DFT results

Q: What does r2SCAN give for Y3Hf3Rh9Si2 in P-62m (remark: metallic, and in good metals electrons carry most of the heat)?
A: The Pugh ratio (K/G) is 2.26, the speed of longitudinal sound waves is 5.17 km/s, the shear sound velocity is 2.73 km/s, the Debye-averaged speed of sound is 3.05 km/s, the Debye temperature θD is 352 K and the lower limit of lattice thermal conductivity is 0.89 W m⁻¹ K⁻¹.

Task: estimate the r2SCAN result for NaCe3GeS7 in P63 (at 600 K).
Answer: lattice thermal conductivity 1.1 W m⁻¹ K⁻¹, isotope-pure lattice thermal conductivity (LTC) 1.1 W m⁻¹ K⁻¹, phonon thermal conductivity for a grain size of 100 nm 0.90 W m⁻¹ K⁻¹, lattice thermal diffusivity 0.60 mm²/s, ρc_v 1.78 MJ/(m³ K) and heat-capacity-weighted anharmonic phonon linewidth as a percentage of frequency 4.2

Task: estimate the r2SCAN result for In3GaO6 in R-3.
Answer: vibrational frequency with the highest IR intensity 349 1/cm, infrared intensity IIR of the strongest IR-active phonon 2202 km/mol, total infrared intensity 6663 km/mol and frequency of the highest polar LO mode 645 1/cm

Task: estimate the r2SCAN result for Ca2Nb2O7 in P-1.
Answer: C44 24.2 GPa, C55 28.4 GPa, C66 47.0 GPa, C14 6.7 GPa, C15 -11.7 GPa and C16 -13.2 GPa

Task: estimate the r2SCAN result for ScHfIr2 in P4/mmm (remark: metallic, and in good metals electrons carry most of the heat).
Answer: electronic thermal conductivity at 300 K from the Wiedemann–Franz law (PBEsol) 57 W m⁻¹ K⁻¹, Pugh ratio (K/G) 2.37, speed of longitudinal sound waves 4.43 km/s, shear sound velocity 2.30 km/s, Debye-averaged speed of sound 2.57 km/s, Debye temperature θD 298 K and lower limit of lattice thermal conductivity 0.76 W m⁻¹ K⁻¹

Q: What does PBEsol give for the (10-10) surface plane of SrAu4CuGa2 in R-3m (5.1 Å film) (remark: doubtful)?
A: The near-Fermi-level density of states (DOS, window half-width ≈ 0.2 eV) is 0.450 states/eV per atom.

Task: estimate the r2SCAN+rVV10 result for the (1 0 0) surface plane of C14H16CdN2O6S in C2/c (top layer 2 H, then C2H, H and H).
Answer: computed electronic band gap of the surface 2.71 eV

Task: estimate the r2SCAN+U result for BiCd2FeO6 in P21/c.
Answer: max. atomic-sphere spin moment ms 3.98 Bohr magnetons and min E(other magnetic orders) − min E(altermagnetic orders) -8.7 meV per magnetic atom

Task: estimate the r2SCAN result for the (100) surface of La2InSi2 in Pbam (ending in half a plane of La over Si).
Answer: outward relaxation of surface La atoms relative to the slab center -0.16 Å

Q: What does r2SCAN give for Sr2Ag3ZnIn4 in P-4m2?
A: The interband imaginary permittivity ε″ at 3 eV is 7.5 and the interband imaginary permittivity ε″ at 5 eV is 3.7.

Task: estimate the r2SCAN result for K2Be2Si6O15 in Cmc21.
Answer: average Bader charge of K 0.89 e, average Bader charge of Be 1.77 e, average Bader charge of Si 3.35 e and average Bader charge of O -1.69 e

Task: estimate the r2SCAN result for the Ge(111)–Ta3B4 interface.
Answer: interfacial energy γ 1.65 J/m2